First-principles data

Task: estimate the r²SCAN result for BeSi2O5 (Ccc2, no. 37).
Answer: net magnetic moment 0.00 μB per formula unit

Task: estimate the GGA-PBEsol result for the palladium antimonide Pd3Sb (Cmcm, no. 63).
Answer: net magnetic moment 0.00 μB per formula unit

Task: estimate the r²SCAN result for the strontium rhodium silicide SrRh3Si2 (Imma, no. 74).
Answer: net magnetic moment 0.00 μB per formula unit

Q: What does r²SCAN give for Cu4Co4Pt2MnNi (I4/mmm, no. 139) (remark: another spin order may be lower)?
A: The net magnetic moment is 12.91 μB per formula unit.